Calculated properties

crystal  symmetry  functional  field gradient's asymmetry (La)  field gradient Vzz (Zn) [×10²¹ V/m²]  field gradient's asymmetry (Zn)
ZnPtLaGe2  I-4m2  DFT (r2SCAN)  0.00  -2.06  0.00